Computed values

Rb3SbF6 (space group R3), Hf substituting for Sb, 1 in 4 by AM05 (remark: doubtful) -> total magnetic moment per cell 0.939 μB